r2SCAN gives LiZr4N5 [I4/m] a total magnetic moment per atom of 0.0 μB/atom.

r2SCAN+rVV10 shifted to the HSE06 gap predicts that CsTlOsCl6 [C2] has an absorption threshold for vertical transitions at α = 10 μm⁻¹ of 1.91 eV and an ideal solar cell efficiency for a 0.5 μm thick absorber with direct absorption only of 22.1 %.

SevenNet-l3i5 (machine-learned potential) predicts that Ag2Sb [C2/c] (remark: doubtful: it relaxed to a cell whose proportions differ from the given one's by over 8%) has a lowest zone-center optical phonon frequency (negative if imaginary) of 24.29 cm^-1.

anisotropic Eliashberg theory in r2SCAN gives Zr2TaC [R-3m] an anisotropic Eliashberg T_c (r2SCAN) of 5.9 K.

r2SCAN with HSE06 band edges predicts that a S-on-F substitution (S_F) in LiAsF6 [R-3] (remark: further charges may be stable) has a 300 K emission peak width (FWHM) for capture of a VBM hole by the -1 charge state of 0.74 eV.

HSE06 gives an In-on-Cd substitution (In_Cd) in CsCdP3O9 [Pnma] an ε(+/-) − E_v of 4.97 eV and an E_c − ε(+/-) of 1.46 eV.

r2SCAN+rVV10 predicts that Zn2TeSe [Cm] has a phonon contribution to the Helmholtz free energy (T = 50 K) of 25 meV per atom, a phonon contribution to the Helmholtz free energy (T = 100 K) of 20 meV per atom, a phonon contribution to the Helmholtz free energy (T = 298 K) of -38 meV per atom, a phonon contribution to the Helmholtz free energy (T = 600 K) of -188 meV per atom and a phonon contribution to the Helmholtz free energy (T = 1000 K) of -447 meV per atom.

r2SCAN+U shifted to the HSE06 gap gives Li4MnO4 [P-1] a calculated absorption onset energy minus bandgap of 0.33 eV, an absorption threshold for vertical transitions at α = 10 μm⁻¹ of 4.13 eV, a coefficient of direct absorption for 589 nm light of 0.00 per μm and an ideal solar cell efficiency for a 0.5 μm thick absorber with direct absorption only of 9.4 %.

r2SCAN predicts that La2CeNiPt2Sn3 [Amm2] has a cell volume per atom of 23 Å3/atom.

r2SCAN+rVV10 with HSE06 band edges predicts that an ε-GaSe(0001)/Y2SiO5(20-1) heterostructure has a valence band offset of GaSe with respect to Y2SiO5 of 1.83 eV and a conduction band offset of GaSe with respect to Y2SiO5 of -2.95 eV.

r2SCAN predicts that Hf3NbC4 [R-3m] has a G of 206 GPa and an elastic modulus (E) of 489 GPa.

r2SCAN+rVV10 predicts that FeInGa2 [P21/c] has a total magnetic moment per atom of 0.0 μB/atom.

r2SCAN+U+rVV10 predicts that C4H20MnN2O10S2 [P-1] has an occupation n_2p per N atom of 3.4, a N 2p-band center vs. VBM (occupied states) of -7.89 eV, an occupation n_1s per H atom of 0.5, a H 1s-band center vs. VBM (occupied states) of -7.11 eV, an occupation n_3d per Mn atom of 5.2 and a Mn 3d-band center vs. VBM (occupied states) of -1.80 eV.

r2SCAN predicts that Li4TiIrO6 [C2] has an energy above the ground-state hull of 27 meV per atom, an E_coh of 5.12 eV per atom, a crystal density of 5.69 g/cm^3, a heat of formation with spin-orbit effects included of -2.197 eV per atom and a cohesion energy calculated with SO coupling of 5.06 eV per atom.

r2SCAN with HSE06 band edges predicts that a Mn-on-Sn substitution (Mn_Sn) in BiSnSbO6 [P-31c] (remark: further charges may be stable) has a zero-phonon line for hole capture in charge state -1 of 2.10 eV, a reorganisation energy λ for hole capture by a centre of charge -1 of 1.08 eV, an avg. phonon energy (h⁺ capture at q = -1) of 54 meV, a lower bound on the Huang–Rhys factor S for hole capture in charge state -1 of 20.1, a classical nonradiative hole-trapping barrier (defect charge -1 before capture) of 0.24 eV and a photoluminescence peak energy for radiative recombination of a valence-band hole with the defect in charge state -1 of 1.03 eV.

r2SCAN predicts that SrMgAgZn [R3m] has a Mg NQCC (absolute value) of 12.4 MHz, a highest nuclear quadrupole resonance frequency of magnesium of 3.71 MHz, a V_zz(Ag) of 10.6 ×10²¹ V/m², an Ag quadrupolar asymmetry parameter η_Q of 0.00, a V_zz(Zn) of 5.39 ×10²¹ V/m² and a Zn quadrupolar asymmetry parameter η_Q of 0.00.

r2SCAN+rVV10 with HSE06 band edges gives Pnma CaZrO3(010) on Fm-3m SrO(100) a valence band offset of CaZrO3 with respect to SrO of -0.04 eV and a conduction band offset of CaZrO3 with respect to SrO of 0.82 eV.

r2SCAN + SOC predicts that Zr4CrZn3 [P4/mmm] has a Cr orbital moment for magnetization along the c axis of -0.037 Bohr magnetons and an orbital moment per Cr atom (M ∥ a) of -0.028 Bohr magnetons.

r2SCAN predicts that YMg5Pd [Cmcm] has an unscreened plasma energy of the conduction electrons of 4.20 eV, a smallest principal Drude plasma energy ħω_p of 3.21 eV, a lowest plasmon energy of 11.16 eV, a Q_LSP (−ε′/ε″) at 633 nm of 0.97, a solar absorptance at zero transmittance of 25 % and a light transmittance τ_v of a 10 nm layer of 26 %.

r2SCAN+D3(BJ)-ATM gives BeCdSeTe [Pmm2] a total (electronic + ionic) dielectric constant of 10.

r2SCAN+rVV10 predicts that Cs3Na2I5 [Immm] has a V_zz(Na) of 0.43 ×10²¹ V/m², a Na quadrupolar asymmetry parameter η_Q of 0.95, a Na NQCC (absolute value) of 1.09 MHz and a highest nuclear quadrupole resonance frequency of sodium of 0.621 MHz.

r2SCAN+rVV10 gives a (0 0 1) slab of Pd(AsF6)2 [P-1] (top layer F, then F, F and As) a calculated surface gap of 2.47 eV.

EAM (force field) predicts that Ta3Mo2Co [P4/mmm] has a K_0 of 196 GPa.

r2SCAN predicts that Al2O3 [R-3] has an E_form of -3.2 eV per atom. When Al2O3 (phase not stated) is measured, the formation enthalpy is -399 kcal/mol, or -3.46 eV/atom.

r2SCAN+rVV10 with HSE06 band edges predicts that a Ca3Ti2O7(100)/Gd3NbO7(010) heterostructure (remark: 4f levels left out) has a valence band offset of Ca3Ti2O7 with respect to Gd3NbO7 of 0.0450 eV and a conduction band offset of Ca3Ti2O7 with respect to Gd3NbO7 of -0.182 eV.

Hartree-Fock gives Ga2S2Se [Cc] (under biaxial strain of -3% in the (001) plane, other dimensions fixed) a lowest zone-center optical phonon frequency (negative if imaginary) of 73.37 cm^-1.

r2SCAN with HSE06 band edges gives antisite N on the O sublattice (N_O) in SrMgP3O2N5 [P21/c] (4e (0.21, 0.09, 0.13)) a number of unpaired electrons in the 0 charge state of 1 and a number of unpaired electrons in the -1 charge state of 0.00.

HISS gives CuAl3 [P21/m] (on the lattice of AgAl3) a calculated energy gap of 0.0 eV.

r2SCAN predicts that AgAl3As2Se2 [P-4m2] has a crystal density of 4.34 g/cm^3, an energy relative to competing phases of 19 meV per atom and an E_coh of 3.72 eV per atom.

r2SCAN predicts that SnC2 [Pa-3] has a crystal density of 6.00 g/cm^3, an E_coh of 5.10 eV per atom and an electronic density of states at the Fermi level N(E_F) of 0.243 per eV per atom.

r2SCAN predicts that Ca3Hg2 [P4/mbm] has an imaginary part of the dielectric constant due to interband transitions at 3 eV of 1.7 and an imaginary part of the dielectric constant due to interband transitions at 5 eV of 4.1.

HSE06 predicts that Ba2CaIr3O12 [C2/m] has a calculated energy gap of 0.0 eV.